When BaLaFeTiO6 (space group F-43m) is calculated with r2SCAN with spin–orbit coupling, the magnetic anisotropy constant is -0.066 MJ/m³ and the magnetic anisotropy energy is -0.052 meV per magnetic atom.
We ran r2SCAN with spin–orbit coupling on Ca3VCl8 (space group R-3m) and found that its magnetic anisotropy constant is 0.013 MJ/m³ and its magnetic anisotropy energy is 0.025 meV per magnetic atom.
We ran r2SCAN with spin–orbit coupling on CaAgF6 (space group P-1) and found that its magnetic anisotropy constant is 0.18 MJ/m³ and its magnetic anisotropy energy is 0.13 meV per magnetic atom.
When RbBeMnS3 (space group Cmcm) is calculated with r2SCAN with spin–orbit coupling, the magnetic anisotropy constant is 0.28 MJ/m³ and the magnetic anisotropy energy is 0.22 meV per magnetic atom.
In the lab, LuFe4B (P6/mmm) shows a magnetic anisotropy constant of 0.56 MJ/m³ and a saturation moment per atom of 0.87 μB (CeCo4B type, 4.2 K). When LuFe4B (space group P6/mmm) is calculated with r2SCAN with spin–orbit coupling, the magnetic anisotropy constant is -1.30 MJ/m³, the magnetic anisotropy energy is -0.15 meV per magnetic atom and the spin magnetisation is 1.28 T.
We ran r2SCAN with spin–orbit coupling on MnPt2Sn4 (space group R-3m) and found that its magnetic anisotropy constant is -0.097 MJ/m³ and its magnetic anisotropy energy is -0.092 meV per magnetic atom.
We ran r2SCAN with spin–orbit coupling on Sc2VPt9 (space group P4/mmm) and found that its magnetic anisotropy constant is 1.82 MJ/m³, its magnetic anisotropy energy is 2.1 meV per magnetic atom and its spin magnetisation is 0.06 T.
When Hf3Fe4Al (space group P4/mmm) is calculated with r2SCAN with spin–orbit coupling, the magnetic anisotropy constant is 3.46 MJ/m³ and the magnetic anisotropy energy is 0.65 meV per magnetic atom.
We ran r2SCAN with spin–orbit coupling on Y2ZrCo2 (space group P4/mbm) and found that its magnetic anisotropy constant is 0.23 MJ/m³ and its magnetic anisotropy energy is 0.074 meV per magnetic atom.
We ran r2SCAN with spin–orbit coupling on FeCoP (space group P-62m) and found that its magnetic anisotropy constant is -0.83 MJ/m³, its magnetic anisotropy energy is -0.083 meV per magnetic atom and its spin magnetisation is 0.76 T.
When Ni2Pt8Au (space group C2/m) is calculated with r2SCAN with spin–orbit coupling, the magnetic anisotropy constant is 1.58 MJ/m³, the magnetic anisotropy energy is 0.80 meV per magnetic atom, the magnetic anisotropy field is 14 T, the magnetic hardness parameter is 4.92, the bound on the energy product is 16 kJ/m³ and the spin magnetisation is 0.29 T.
When CrPd14Bi (space group P4/mmm) is calculated with r2SCAN with spin–orbit coupling, the magnetic anisotropy constant is 0.18 MJ/m³, the magnetic anisotropy energy is 0.27 meV per magnetic atom and the spin magnetisation is 0.14 T.
We ran r2SCAN with spin–orbit coupling on MnFe3Si4 (space group R3) and found that its magnetic anisotropy constant is 0.20 MJ/m³, its magnetic anisotropy energy is 0.028 meV per magnetic atom, its magnetic anisotropy field is 0.76 T, its magnetic hardness parameter is 0.75, its bound on the energy product is 91 kJ/m³ and its spin magnetisation is 0.68 T.
When CrNiPt3 (space group Cmcm) is calculated with r2SCAN with spin–orbit coupling, the magnetic anisotropy constant is 3.86 MJ/m³ and the magnetic anisotropy energy is 0.84 meV per magnetic atom.
We ran r2SCAN with spin–orbit coupling on Hf2MnFe (space group P4/mmm) and found that its magnetic anisotropy constant is -4.30 MJ/m³, its magnetic anisotropy energy is -0.91 meV per magnetic atom and its spin magnetisation is 0.57 T.
When CaFeNiAs2 (space group I-4m2) is calculated with r2SCAN with spin–orbit coupling, the magnetic anisotropy constant is -0.30 MJ/m³ and the magnetic anisotropy energy is -0.16 meV per magnetic atom.
We ran r2SCAN with spin–orbit coupling on CaMn(SeO4)2 (space group R-3) and found that its magnetic anisotropy constant is -0.096 MJ/m³, its magnetic anisotropy energy is -0.091 meV per magnetic atom and its spin magnetisation is 0.39 T.
When BaLa2IrO6(O2) (space group P2/m) is calculated with r2SCAN with spin–orbit coupling, the magnetic anisotropy constant is 3.58 MJ/m³ and the magnetic anisotropy energy is 3.7 meV per magnetic atom.
When Ta4MnCo (space group I422) is calculated with r2SCAN with spin–orbit coupling, the magnetic anisotropy constant is -17.1 MJ/m³, the magnetic anisotropy energy is -5.1 meV per magnetic atom and the spin magnetisation is 0.23 T.
We ran r2SCAN with spin–orbit coupling on WFeSi (space group Pnma) and found that its magnetic anisotropy constant is 5.04 MJ/m³ and its magnetic anisotropy energy is 1.2 meV per magnetic atom.
When nickel antimonide sulfide (space group Pmn21) is calculated with r2SCAN with spin–orbit coupling, the magnetic anisotropy constant is 0.59 MJ/m³, the magnetic anisotropy energy is 0.20 meV per magnetic atom and the spin magnetisation is 0.11 T.
We ran r2SCAN with spin–orbit coupling on Fe2Pt3Cu (space group P4/mmm) and found that its magnetic anisotropy constant is 6.29 MJ/m³, its magnetic anisotropy energy is 1.6 meV per magnetic atom, its magnetic anisotropy field is 15 T, its magnetic hardness parameter is 2.67, its bound on the energy product is 221 kJ/m³ and its spin magnetisation is 1.05 T.
When Mg3MnO4 (space group Cmmm) is calculated with r2SCAN with spin–orbit coupling, the magnetic anisotropy constant is 0.044 MJ/m³ and the magnetic anisotropy energy is 0.021 meV per magnetic atom.
We ran r2SCAN with spin–orbit coupling on RhPd2Pt2 (space group R-3m) and found that its magnetic anisotropy constant is 8.07 MJ/m³, its magnetic anisotropy energy is 3.8 meV per magnetic atom, its magnetic anisotropy field is 51 T, its magnetic hardness parameter is 7.95, its bound on the energy product is 32 kJ/m³ and its spin magnetisation is 0.40 T.
When FePd15Sn4 (space group P4/mmm) is calculated with r2SCAN with spin–orbit coupling, the magnetic anisotropy constant is -0.21 MJ/m³, the magnetic anisotropy energy is -0.41 meV per magnetic atom and the spin magnetisation is 0.18 T.
When Cr3SiB4 (space group Pmmm) is calculated with r2SCAN with spin–orbit coupling, the magnetic anisotropy constant is 0.048 MJ/m³ and the magnetic anisotropy energy is 0.020 meV per magnetic atom.
We ran r2SCAN with spin–orbit coupling on TiV2Fe3 (space group P4/mmm) and found that its magnetic anisotropy constant is -0.046 MJ/m³, its magnetic anisotropy energy is -0.0045 meV per magnetic atom and its spin magnetisation is 0.30 T.
When Nb3Mn2Co7 (space group R-3m) is calculated with r2SCAN with spin–orbit coupling, the magnetic anisotropy constant is 2.00 MJ/m³, the magnetic anisotropy energy is 0.22 meV per magnetic atom, the magnetic anisotropy field is 4.5 T, the magnetic hardness parameter is 1.43, the bound on the energy product is 245 kJ/m³ and the spin magnetisation is 1.11 T.
We ran r2SCAN with spin–orbit coupling on VRh (space group Cmmm) and found that its magnetic anisotropy constant is 0.072 MJ/m³ and its magnetic anisotropy energy is 0.012 meV per magnetic atom.
When Sc2CrAuC (space group P4/mmm) is calculated with r2SCAN with spin–orbit coupling, the magnetic anisotropy constant is -11.5 MJ/m³, the magnetic anisotropy energy is -5.8 meV per magnetic atom and the spin magnetisation is 0.35 T.
We ran r2SCAN with spin–orbit coupling on Hf2Fe2Al (space group Cmmm) and found that its magnetic anisotropy constant is 2.58 MJ/m³, its magnetic anisotropy energy is 0.67 meV per magnetic atom, its magnetic anisotropy field is 14 T, its magnetic hardness parameter is 3.95, its bound on the energy product is 41 kJ/m³ and its spin magnetisation is 0.46 T.
We ran r2SCAN with spin–orbit coupling on CuCrSnS4 (space group Imma) and found that its magnetic anisotropy constant is 0.044 MJ/m³ and its magnetic anisotropy energy is 0.036 meV per magnetic atom.